Computed values

compound; space group; theory; mean Bader basin volume (Ba) [Å³]; mean Bader basin volume (La) [Å³]; mean Bader basin volume (O) [Å³]; mean Bader basin volume (I) [Å³]
BaLaO2I; P21/m, #11; r²SCAN+rVV10; 27.5; 22.0; 17.0; 53.9